| compound | symmetry | theory | result |
|---|---|---|---|
| Mg3Zr2TiPd6 | Immm | PET-MAD-S 1.6 (machine-learned potential) | cell volume (Z = 2) 402.9 Å³ |
| Ga2AlSbAs2 | P3m1 | MACE-MPA-0 (machine-learned potential) | cell volume 154.6 Å³; number of formula units Z 1 |
| TaV3Al12 | P42/mnm | GGA-PBEsol | unit cell volume 942.1 Å³; number of formula units Z 4 |
| InGaO2 | No. 166 | PET-OMat-S (machine-learned potential) | volume of the conventional unit cell (hexagonal axes) 159.4 Å³; number of formula units Z 3 |